We ran r²SCAN+rVV10 on In10IrS10 (Pbam) and found that its states at Fermi level with spin-orbit coupling is 0.05 per eV per atom.

We ran r²SCAN on Bi2MgO4 (C2/m) (at 300 K) and found that its lattice thermal conductivity within one 100 nm grain (a) is 2.0 W/(m K), its lattice thermal conductivity within one 100 nm grain (b) is 5.0 W/(m K) and its lattice thermal conductivity within one 100 nm grain (c) is 2.2 W/(m K).

When C6H22N2O6P2 (P21/c) is calculated with HSE06+D3(BJ), the calculated band gap is 8.24 eV.

When MnO6WZn2 (P21/c) is calculated with GGA-PBEsol, the density is 7.334 g/cm³, the mean distance to the nearest neighbour is 1.952 Å, the lattice constant a is 5.191 Å, the lattice constant b is 5.202 Å, the lattice constant c is 9.283 Å and the β of the conventional cell is 122.8 °.

When ScVPt2Sn2 (Pmn21) is calculated with r²SCAN shifted to the HSE06 gap, the calculated onset above band gap is 0.22 eV, the onset of direct absorption at 10 per μm is 0.66 eV, the direct absorption at 589 nm is 46 per μm and the efficiency of an ideal solar cell 0.5 μm thick by direct absorption is 1.1 %.

We ran r²SCAN on LiO8 (Cm) (under an applied pressure of 6 GPa) and found that its lowest optical phonon at the zone centre (negative if imaginary) is -37.38 cm⁻¹.

When a triclinic HfZrO4(001) [baddeleyite (001)]/4H SiC(11-20) junction is calculated with r²SCAN+rVV10, the work of separation is 3.67 J/m², the shortest distance across is 1.66 Å and the interface dipole is -0.896 eV.

We ran r²SCAN on Sr3Ag2Ga4 (C2/m) and found that its mean Bader charge (Sr) is 1.37 e, its mean Bader charge (Ag) is -0.81 e and its mean Bader charge (Ga) is -0.63 e.

We ran r²SCAN on AuSr2Zn (Amm2) and found that its mean Bader basin volume (Sr) is 23.2 Å³, its mean Bader basin volume (Au) is 41.3 Å³ and its mean Bader basin volume (Zn) is 33.5 Å³.

When the 99Ru Mössbauer spectrum of RbCuRuF6 (C2/c) is calculated with r²SCAN, the isomer shift against Ru metal (Ru) is -0.73 mm/s, the quadrupole coupling (Ru) is -1.34 mm/s, the field gradient Vzz (Ru) is -17.2 ×10²¹ V/m² and the field gradient's asymmetry (Ru) is 0.59.

We ran SevenNet-0+D3(BJ) (machine-learned potential) on Zn4S2SeTe (P3m1) (+2% uniaxial strain along [0001], other dimensions held) and found that its energy relative to the unstrained cell is 2.954 meV/atom and its uniaxial stress, positive in tension is 2.080 GPa.

When C10H12N2O5 (P21) is calculated with r²SCAN+rVV10, the mean Bader basin volume (C) is 6.9 Å³, the mean Bader basin volume (H) is 4.9 Å³, the mean Bader basin volume (O) is 15.9 Å³ and the mean Bader basin volume (N) is 12.5 Å³.

We ran r²SCAN on the magnesium–zinc complex (Mg_In–Zn_In) in InP and found that its binding energy (positive if they attract) (Mg_In(-1) + Zn_In(-1) → Mg_In–Zn_In(-2)) is -0.30 eV.

When O5Pb3 (Cmce) is calculated with r²SCAN shifted to the HSE06 gap, the refractive index at 589 nm (along a) is 2.86, the refractive index at 589 nm (along b) is 2.77 and the refractive index at 589 nm (along c) is 2.84.

We ran GGA-PBEsol on BaIn2Sb (P4mm) and found that its bulk modulus is 33 GPa.

We ran r²SCAN on Co2La2Zn3 (C2/m) and found that its log moment slope with log volume is 1.45 and its hydrostatic bulk modulus is 64.8 GPa.